First-principles data

According to r2SCAN+rVV10, a zircon-type ZrSiO₄(100)/tetragonal PbTiO₃(100) stack has an interfacial work of separation of 1.46 J m⁻², a closest atomic contact across the interface of 1.89 Å and an interfacial dipole of 1.58 eV.

According to HSE06+SOC, the InAs–AlAsSb (Sb fraction 0.75) heterointerface on InP(001) has a conduction band lineup (AlAs₀.₂₅Sb₀.₇₅ measured from InAs) of 1.05 eV, a valence band lineup (InAs measured from AlAs₀.₂₅Sb₀.₇₅) of -0.109 eV, a calculated energy gap of InAs of 0.319 eV and a calculated energy gap of AlAs₀.₂₅Sb₀.₇₅ of 1.26 eV.